DFT-r2SCAN predicts that the UPt(11-20) surface (R-3m) (5.7 Å film) has a magnetization M of 1.56 μ_B/atom.

r2SCAN + spin-orbit coupling gives free carriers (electrons) in cuprous oxide (Imma) (remark: The undoped crystal's own electrons and holes change the coefficient by 10 μV/K or more up to 10¹⁸ per cm³ at 300 K, up to 10¹⁹ at 600 K and up to 10¹⁹ at 900 K, and the second set's often at heavier doping and lower temperature too. Those values hang on the overlap, and on giving electrons and holes the same relaxation time. r2SCAN can close a real gap. HSE06 gives these bands a gap of 0.80 eV) a Seebeck coefficient (1e+18 cm⁻³ doping, 300 K) of -61 uV/K, a Seebeck coefficient (1e+19 cm⁻³ doping, 300 K) of -56 uV/K and a Seebeck coefficient (1e+20 cm⁻³ doping, 300 K) of -21 uV/K.

PBEsol+D3 predicts that H5NCl2 (Imm2) has an incompressibility of 24 GPa.

r2SCAN0 predicts that SrZr(BO3)2 (R-3) has a magnetization M of 0.00 μ_B/atom.

r2SCAN+rVV10 gives the interface between Mo(110) and LiTaO3(10−10) (remark: this method failed a lab check: a work of adhesion's change between two substrates) a work of interfacial separation per unit area of 1.79 J m-2, a work of adhesion (limited to the metal's work of cohesion) of 1.79 J m-2 and a wetting angle of 118 °.

DFT-r2SCAN predicts that ScMg2Rh2 (Cmmm) has a Mg–Rh nearest-neighbor distance of 2.69 Å and a Sc–Rh nearest-neighbor distance of 2.74 Å.

EV93 gives the RbCl2F(110) surface (P4/mmm) (14.0 Å film) a surface electron affinity χ of 3.10 eV.

r2SCAN+rVV10 predicts that the AlSb(110)/trigonal SiO2(10-11) interface, lattice match 2 has a shortest interatomic distance across the interface of 1.70 Å.

DFT-r2SCAN gives Pb4Eu3BiO14 (R-3m) a 4f-projected electron count per Eu site in the occupied bands of 6.2, a normalized first moment of the occupied Eu 4f projected density of states about the VBM of -1.09 eV, a 6s-projected electron count per Bi site in the occupied bands of 1.8, a normalized first moment of the occupied Bi 6s projected density of states about the VBM of -8.26 eV, a 6p-projected electron count per Bi site in the occupied bands of 1.2 and a normalized first moment of the occupied Bi 6p projected density of states about the VBM of -3.62 eV.

derived from AMSET without the carriers' screening of phonons (r2SCAN's bands fitted to HSE06's, with spin-orbit coupling), and from the phonons' Boltzmann equation (r2SCAN+rVV10) predicts that Cu2InGaTe4 (I-4) has a maximum p-type thermoelectric figure of merit at 600 K (κL scaled from 300 K) of 0.344.

DFT-r2SCAN predicts that PrCuGe2 (Cmcm) has an unscreened Drude plasma energy of 3.62 eV, a lowest bare plasma energy over all polarisations of 2.75 eV, a lowest-energy plasmon of 15.01 eV, a localised surface plasmon Q factor (−ε1/ε2) for 633 nm light of 0.16, a solar absorptance αs (opaque) of 40 % and a fraction of daylight transmitted by a 10-nm-thick film of 22 %.

DFT-r2SCAN predicts that Hf2NbMn8Al (P3m1) has a plasma frequency of 1.18 eV, a Fermi-surface rms average of vF of 1.04 ×10⁵ m/s, a ρ0 × λ of 42.2 ×10⁻¹⁶ Ω m², a minimum unscreened plasma frequency of 0.90 eV, a largest principal value of ωp of 1.59 eV and a ρλ along the most favorable axis of 27.4 ×10⁻¹⁶ Ω m².

r2SCAN+rVV10 shifted to the HSE06 gap predicts that CoSc6Br10 (P-1) has a long-wavelength limit of the optical refractive index n∞ of 2.50, an optical dielectric constant of 6.26, a real refractive index (589 nm) of 2.68, a long-wavelength birefringence of 0.085, an optical birefringence at 589 nm of 0.314 and a photon energy hν at the 1 per micron onset of direct absorption of 1.01 eV.

DFT-r2SCAN predicts that a V contact on AlGaN2(0001) has a specific interfacial energy of -1.00 J m-2.

evGW0@r2SCAN predicts that orthorhombic beryllium silicon nitride (Pna21) (+1.6% biaxial strain in the (001) plane, other dimensions held) has a theoretical lowest direct band-gap energy E_dir of 7.264 eV.

r2SCAN+rVV10 gives F-43m BeS(110) on F-43m AlP(110) an interface separation energy of 0.25 J m-2, a shortest interatomic distance across the interface of 2.17 Å and an interface dipole barrier of -0.34 eV.

DFT-r2SCAN gives the 99Ru Mössbauer parameters of Mn2Ru (P63/mmc) a Ru Mössbauer shift δ (w.r.t. Ru metal) of -0.20 mm/s, an electric quadrupole interaction parameter eQV_zz for ruthenium of 0.15 mm/s, an electric field gradient Vzz at Ru of 1.92 ×10²¹ V/m² and an EFG asymmetry parameter η at the Ru site of 0.27.

DFT-r2SCAN predicts that double perovskite Sr2GdNbO6 has a second-order elastic constant C46 of 7.2 GPa.

DFT-HSE06 predicts that pyrochlore Sn2Ta2O7 has a theoretical band gap of 2.31 eV.

r2SCAN+U gives CsRbMnF5 (Pmmm) a Rb quadrupolar coupling constant CQ (absolute value) of 18.7 MHz, a max. NQR freq. (Rb) of 9.37 MHz, an electric field gradient Vzz at Mn of -6.24 ×10²¹ V/m², an EFG asymmetry parameter η at the Mn site of 0.04, a Mn quadrupolar coupling constant CQ (absolute value) of 49.8 MHz and a max. NQR freq. (Mn) of 14.9 MHz.

r2SCAN+rVV10 gives Cs3LaNp2Se6 (C2/m) an electron effective mass along [010] of 0.39 mₑ, an electron effective mass along a of 0.39 mₑ and an out-of-plane (⊥ ab) electron effective mass m* of 0.65 mₑ.

DFT-r2SCAN gives the (211) surface of cubic HfO2 (Fm-3m) (ending in O (out of HfO2) over HfO (out of HfO2) and HfO2) a position of filled surface states above the valence band edge of 0.48 eV and an isotropic surface stress f (tensile positive) of 4.7 N/m.

DFT-PBEsol predicts that hcp Pt (P63/mmc) has an average DOS within approximately ±0.2 eV of the Fermi level of 1.796 states/eV per atom.

HISS gives a neutral Cd-on-Hg antisite (Cd_Hg) (next to 4 Te) in CdHgSeTe (P3m1) (48-atom cell) a theoretical largest eigenvalue gap in the neighborhood of the Fermi level of 0.274 eV and a theoretical HOMO-LUMO energy gap ΔEHL of 0.274 eV.